{"compound": "FeMnPd6", "space_group": "P4/mmm", "method": "DFT-PBE", "net magnetic moment [μB/formula unit]": 8.87}
{"compound": "zinc oxide", "method": "r2SCAN+rVV10", "net magnetic moment [μB/formula unit]": 0.00}
{"compound": "CsNa5As2", "space_group": "Immm", "method": "r2SCAN+rVV10", "net magnetic moment [μB/formula unit]": 0.00}
{"compound": "cubic perovskite potassium nickel trifluoride", "method": "BLYP", "remark": "in its own antiferromagnetic order", "net magnetic moment [μB/formula unit]": 0.00}
{"compound": "Ce3K2S6", "space_group": "C2/m", "method": "r2SCAN+rVV10", "net magnetic moment [μB/formula unit]": 2.00}
{"compound": "double perovskite strontium nickel tungstate", "space_group": "I4/m", "method": "DFT-PBE", "remark": "not the ground state", "net magnetic moment [μB/formula unit]": 2.0}
{"compound": "chalcopyrite AgInS2", "space_group": "I-42d", "method": "r2SCAN+rVV10", "net magnetic moment [μB/formula unit]": 0.00}
{"compound": "LiNbO3-type O3PbZn", "space_group": "R3c", "method": "DFT-r2SCAN", "net magnetic moment [μB/formula unit]": 0.00}